HSE06 run on BaHInSn (space group P3m1) finished: unit cell volume = 106.8 Å³, number of formula units Z = 1, volume per atom = 26.69 Å³
r²SCAN run on Ge₄SSeSn₄Te₆ (space group I4mm) finished: unit cell volume (32 atoms) = 914.1 Å³
HSE06 run on Mg₂Pt₉Ru (space group P4/mmm) finished: unit cell volume (Z = 1) = 179.1 Å³, volume per atom = 14.92 Å³
r²SCAN run on Ba₂O₇P₂ (space group C2/m) finished: unit cell volume = 365.6 Å³, number of atoms in the cell = 22
AM05 run on CoCu₃ (space group R-3m) finished: unit cell volume (hexagonal axes, 12 atoms) = 132.7 Å³
r2SCAN+rVV10 run on Cl₂Te₃ (space group P2₁/c) finished: unit cell volume (20 atoms) = 617.2 Å³
r²SCAN run on FeHf₂In (space group P4/mmm) finished: unit cell volume (4 atoms) = 75.36 Å³
EAM (force field) run on CoCuNi₂Pt₄ (space group P4mm) finished: unit cell volume = 101.8 Å³, number of atoms in the cell = 8
PBEsol run on CaNi2Si (space group P63/mmc) finished: unit cell volume = 131.6 Å³, number of atoms in the cell = 8
r²SCAN run on Al₂MgS₄ (space group I-4) finished: unit cell volume (14 atoms) = 310.0 Å³
AM05 run on SiTi₃ (space group Pm-3m) finished: unit cell volume = 60.51 Å³, number of formula units Z = 1
LDA run on Br₂Ge₃I₄ (space group P-3m1) finished: unit cell volume = 281.6 Å³, number of atoms in the cell = 9, volume per atom = 31.28 Å³
r2SCAN+U run on K₂MnO₇V₂ (space group P-42₁m) finished: unit cell volume (24 atoms) = 409.4 Å³
r²SCAN run on SbTaTi₂ (space group P4/mmm) finished: unit cell volume (Z = 1) = 71.88 Å³
r²SCAN run on CaHgIn₆ (space group Fm-3m) finished: unit cell volume = 827.2 Å³, number of atoms in the cell = 32
r²SCAN run on Cd₆SSe₃Te₂ (space group P31m) finished: unit cell volume = 362.8 Å³, number of formula units Z = 1, volume per atom = 30.23 Å³
r²SCAN run on Hf₃MnRh₂ (space group P4/mmm) finished: unit cell volume = 99.84 Å³, number of formula units Z = 1
r2SCAN+rVV10 run on Sn2TeSe (space group Ama2) finished: unit cell volume (16 atoms) = 483.7 Å³, volume per atom = 30.23 Å³
PBEsol run on TiW (space group Cmmm) finished: unit cell volume (4 atoms) = 62.53 Å³, volume per atom = 15.63 Å³
PET-OMat-S (machine-learned potential) run on Al₆Co₆Nb₂TaW (space group I4mm) finished: unit cell volume = 446.3 Å³, number of formula units Z = 2, volume per atom = 13.95 Å³
PBEsol run on low quartz (O₂Si) finished: unit cell volume = 116.1 Å³, number of formula units Z = 3, volume per atom = 12.90 Å³
vdW-DF run on GeO₄Si (space group Cmmm) finished: unit cell volume = 110.7 Å³, number of formula units Z = 2, volume per atom = 9.223 Å³
r²SCAN run on Sc4Rh3Au (space group Pmmm) finished: unit cell volume = 138.2 Å³, number of atoms in the cell = 8
vdW-DF-cx run on Ga₂In (space group I4₁/amd) finished: unit cell volume = 258.6 Å³, number of atoms in the cell = 12
r²SCAN run on KNbO₆Sc₂ (space group C2/m) finished: unit cell volume = 502.2 Å³, number of atoms in the cell = 40
r²SCAN run on Ag₃Mg₃Sc₄ (space group P4/nmm) finished: unit cell volume (Z = 2) = 417.0 Å³
MACE-MPA-0 (machine-learned potential) run on N₂TiW (space group P3m1) (remark: doubtful: it relaxed to a cell whose proportions differ from the given one's by over 8%) finished: unit cell volume (Z = 2) = 93.96 Å³, volume per atom = 11.75 Å³
r²SCAN run on RbTl₃ (space group P6₃/mmc) finished: unit cell volume = 306.6 Å³, number of atoms in the cell = 8
PBEsol run on AsRuSe (space group P2₁/c) finished: unit cell volume = 207.7 Å³, number of formula units Z = 4, volume per atom = 17.31 Å³
r2SCAN+rVV10 run on C₄NTi₅ (space group R-3m) finished: unit cell volume (hexagonal axes) = 298.5 Å³, number of atoms in the cell = 30
rigid-ion Morse (force field) run on BaCaO₂ (space group P4/mmm) finished: unit cell volume = 69.88 Å³, number of formula units Z = 1
r²SCAN run on FePd5As (space group P4/mmm) finished: unit cell volume = 107.2 Å³, number of formula units Z = 1